Computed values

hybrid DFT (HSE06) predicts that CoSbP in Pbca has a theoretical band gap of 0.83 eV.
hybrid DFT (HSE06) predicts that ThK₂TeO₆ in Fm3̄m has a theoretical band gap of 5.06 eV.